DFT results

Crystal & Symmetry & Theory & SOC-corrected cohesive energy [eV/atom] \\
\hline
double perovskite La2ZnPtO6 & - & r²SCAN & 5.61 \\
K3Ta3O6(BO3)2 & P-62m & r²SCAN & 6.44 \\
rhombohedral AlIrF6 & R-3, rhombohedral & r²SCAN & 4.59 \\
NaLiHfF6 & P-31c & r²SCAN & 5.20 \\
monoclinic Ca2LaTaO6 & Pc, monoclinic & r²SCAN & 6.70 \\